Computed values

ZrSe3 (P21/m); r2SCAN + SOC (remark: The undoped crystal's own electrons and holes change the coefficient by 10 μV/K or more up to 10¹⁸ per cm³ at 600 K and up to 10¹⁹ at 900 K, and the second set's often at heavier doping and lower temperature too. Those values, of which some even have their sign reversed, hang on the gap, and on giving electrons and holes the same relaxation time. r2SCAN usually makes a gap too narrow. HSE06 gives these bands a gap of 0.93 eV); σ_3/τ (undoped, 300 K) 1.5e-05 ×10¹⁸ per Ω m s; σ_3/τ (undoped, 600 K) 0.0066 ×10¹⁸ per Ω m s; σ_3/τ (undoped, 900 K) 0.056 ×10¹⁸ per Ω m s
monoclinic Mg3HfTi2N6 (magnesium hafnium titanium nitride) (C2/m); HSE06 + SOC; intrinsic electrical conductivity in the most conductive direction divided by the relaxation time at 900 K 0.0011 ×10¹⁸ per Ω m s; undoped conductivity-to-relaxation-time ratio in the second most conductive principal direction at 900 K 0.0011 ×10¹⁸ per Ω m s; σ_3/τ (undoped, 900 K) 0.00072 ×10¹⁸ per Ω m s
CuGe2P3 (Cc); HSE06 + SOC; intrinsic electrical conductivity in the most conductive direction divided by the relaxation time at 300 K 1.2e-05 ×10¹⁸ per Ω m s; intrinsic electrical conductivity in the most conductive direction divided by the relaxation time at 600 K 0.018 ×10¹⁸ per Ω m s; intrinsic electrical conductivity in the most conductive direction divided by the relaxation time at 900 K 0.27 ×10¹⁸ per Ω m s; undoped conductivity-to-relaxation-time ratio in the second most conductive principal direction at 300 K 3.9e-06 ×10¹⁸ per Ω m s; undoped conductivity-to-relaxation-time ratio in the second most conductive principal direction at 600 K 0.0064 ×10¹⁸ per Ω m s; undoped conductivity-to-relaxation-time ratio in the second most conductive principal direction at 900 K 0.10 ×10¹⁸ per Ω m s
monoclinic GaAl2Te3 (gallium aluminum telluride) (C2/m); r2SCAN + SOC; electrical conductivity per relaxation time σ/τ of the undoped material at 900 K 0.00060 ×10¹⁸ per Ω m s